DFT results

formula; symmetry; method; result
rock-salt CsCl; -; PET-OMAD-S (machine-learned potential); cell volume V (8 atoms) 326.9 Å³
Li2InGaO4; C2/m; DFT (PBEsol); "volume of the conventional unit cell 159.0 Å³; number of formula units Z 2; volume per atom 9.936 Å³"